Simulation summary

We ran r2SCAN on Ti5Ta4N7 [R-3m] and found that its unit-cell volume (hexagonal axes) is 525.1 Å³, its number of formula units Z is 3 and its volume per atom is 10.94 Å³.
When cadmium lead selenide (Cd$_{3}$PbSe$_{4}$) [Pmmm] is calculated with PBEsol, the unit-cell volume (Z = 1) is 190.0 Å³ and the volume per atom is 23.75 Å³.
We ran r2SCAN+rVV10 on rubidium nickel vanadium sulfide (Rb$_{2}$NiVS$_{4}$) [Fddd] and found that its unit-cell volume (64 atoms) is 1640 Å³.
When Li8CrO6 [P63cm] is calculated with PBE+U, the unit-cell volume is 288.3 Å³ and the number of formula units Z is 2.